First-principles data

At the HSE06 + SOC level, electron carriers in potassium hexafluorobromate(V) (space group R-3m) shows an absolute Seebeck coefficient S(T = 600 K) at doping level N = 1e+18 cm⁻³ of -816 uV/K, an absolute Seebeck coefficient S(T = 600 K) at doping level N = 1e+19 cm⁻³ of -618 uV/K, an absolute Seebeck coefficient S(T = 600 K) at doping level N = 1e+20 cm⁻³ of -419 uV/K and an absolute Seebeck coefficient S(T = 600 K) at doping level N = 1e+21 cm⁻³ of -221 uV/K.